Computed values

r2SCAN+rVV10 gives HgSnBrCl (space group Pm, monoclinic) a distance between the nearest tin and bromine atoms of 2.72 Å, a distance between the nearest tin and chlorine atoms of 2.75 Å and a distance between the nearest mercury and tin atoms of 3.00 Å.